compound & symmetry & method & vib. entropy (50 K) [J/(mol K)] & vib. entropy (100 K) [J/(mol K)] & vib. entropy (200 K) [J/(mol K)] & vib. entropy (298 K) [J/(mol K)] & vib. entropy (600 K) [J/(mol K)] & vib. entropy (1000 K) [J/(mol K)] \\
\hline
LaYO₂(CN₂) & P3m1 & DFT (r2SCAN) & 9.1 & 36.4 & 94.5 & 142.1 & 242.9 & 324.8 \\